Compound; Space group; Functional; Remark; Result; lab value
rhombohedral Ga2In3F9; R-3c; DFT-r2SCAN; has imaginary modes; "high-frequency dielectric constant 3.16; n 1.78; birefringence 0.043; normal-incidence reflectance below the band gap 0.078; clamped-ion polarisability 23.1 Å³ per formula unit; max. polar LO freq. 546 cm⁻¹"; -
monoclinic AgAsO2; C2; DFT-HSE06; -; "high-frequency dielectric constant 3.75; n 1.94; birefringence 0.091; normal-incidence reflectance below the band gap 0.102; clamped-ion polarisability 7.62 Å³ per formula unit"; -
orthorhombic MgCa4S5; Immm; DFT-HSE06; -; "high-frequency dielectric constant 4.58; n 2.14; birefringence 0.001; normal-incidence reflectance below the band gap 0.132; clamped-ion polarisability 28.6 Å³ per formula unit"; -
monoclinic CaTiWP3O12; Cc; r2SCAN+U and HSE06; -; "high-frequency dielectric constant 3.02; ionic dielectric constant 5.06; n 1.74; birefringence 0.054; normal-incidence reflectance below the band gap 0.073; clamped-ion polarisability 23.1 Å³ per formula unit"; -
rhombohedral ScAuO2; R-3m; DFT-HSE06; -; "high-frequency dielectric constant 5.91; n 2.43; birefringence 0.260; normal-incidence reflectance below the band gap 0.174; clamped-ion polarisability 8.18 Å³ per formula unit"; -
alpha-PbO2-type ZnF2; -; DFT-HSE06; -; "high-frequency dielectric constant 2.32; n 1.52; birefringence 0.017; normal-incidence reflectance below the band gap 0.043; clamped-ion polarisability 2.48 Å³ per formula unit"; ZnF2 (rutile, P42/mnm): refractive index = 1.497 (single crystal)
monoclinic ZnMg5O6; C2/m; DFT-r2SCAN; -; "high-frequency dielectric constant 3.23; lowest Γ-point optical vibrational wavenumber 185 cm⁻¹; max. Gamma-point phonon frequency (incl. LO/TO splitting) 696 cm⁻¹; mean polar phonon frequency 324 cm⁻¹"; -
Ca2MgFe(CO3)4; P-1; DFT-HSE06; -; "high-frequency dielectric constant 2.71; n 1.65; birefringence 0.184; normal-incidence reflectance below the band gap 0.060; clamped-ion polarisability 18.8 Å³ per formula unit"; -
Mo3Te2Se4; P3m1; DFT-HSE06; -; "high-frequency dielectric constant 13.0; n 3.61; birefringence 1.609; normal-incidence reflectance below the band gap 0.321; clamped-ion polarisability 39.4 Å³ per formula unit"; -
ilmenite NiTiO3; R-3; DFT-HSE06; -; "high-frequency dielectric constant 5.14; n 2.27; birefringence 0.151; normal-incidence reflectance below the band gap 0.150; clamped-ion polarisability 7.01 Å³ per formula unit"; -
triclinic V2P4S13; P-1; r2SCAN+rVV10 and HSE06; -; "high-frequency dielectric constant 4.94; ionic dielectric constant 1.89; n 2.22; birefringence 0.457; normal-incidence reflectance below the band gap 0.144; clamped-ion polarisability 60.0 Å³ per formula unit"; -
tetragonal AgNaF4; I4/mcm; DFT-HSE06; -; "high-frequency dielectric constant 2.52; n 1.59; birefringence 0.064; normal-incidence reflectance below the band gap 0.052; clamped-ion polarisability 6.36 Å³ per formula unit"; -